r²SCAN run on BaAlSiH (space group #156), (10-10) slab, Ba-terminated, with Si beneath, from the bulk band edges finished: surface electron affinity χ = 1.06 eV
r²SCAN run on monticellite (calcium magnesium orthosilicate), (010) slab, terminated by half a layer of Mg, with O beneath, from the bulk band edges finished: surface electron affinity χ = 0.31 eV
r2SCAN+rVV10 run on stannite Ag2CdSnS4, (001) slab, terminated by half a layer of Ag, with 2 S beneath, from the bulk band edges finished: surface electron affinity χ = 4.78 eV
r²SCAN run on InGa3P3Sb (space group #156), (11-20) slab, 4.0 Å thick film finished: surface electron affinity χ = 3.70 eV
HSE run on Cu2Sc2O5 (space group #33), (100) slab, O-terminated, with Cu, Sc and O beneath, from the bulk band edges finished: surface electron affinity χ = 3.17 eV
r2SCAN+U run on NaVSi2O6 (space group C2/c), (110) surface, ending in O over VO, from the bulk band edges finished: surface electron affinity χ = 3.94 eV
HSE run on AgZn2GaO4 (space group #121), (101) slab, terminated by half a layer of Ag, with O beneath, from the bulk band edges finished: surface electron affinity χ = 4.92 eV
AM05 run on ScSeS (space group #2), (100) slab, 14.9 Å thick film finished: surface electron affinity χ = 3.55 eV